Simulation summary

## MgPdPt6 (P4/mmm)
r2SCAN results
ωp: 5.27 eV
Fermi velocity vF (rms): 3.87 ×10⁵ m/s
product of resistivity and mean free path: 7.92 ×10⁻¹⁶ Ω m²
minimum unscreened plasma frequency: 4.83 eV
largest intraband plasma frequency: 5.48 eV
product of bulk resistivity and mean free path (ρ0λ) along the optimal axis: 7.69 ×10⁻¹⁶ Ω m²

## NbW3S3Se5 (P3m1), at 1 GPa
rev-vdW-DF2 results
mean atomic volume: 19.4 Å^3/atom

## Ca2MgP2 (Cmc2_1, orthorhombic)
r2SCAN results
P a-axis RMS displacement at 298 K: 0.082 Å
root-mean-square displacement of phosphorus atoms along b at 298 K: 0.091 Å
u_rms,∥c(P, 298 K): 0.100 Å

## Ta5W2Fe6 (R-3m, rhombohedral), double counting: fixed, bands: pbesol, kelvin: 600
PBEsol+DMFT at 600 K with a fixed double counting results
smaller of the magnetic-ion shares of the valence and conduction band edge states in DMFT, taken as 0 when no gap exists or a wide band sets it: 0.00 %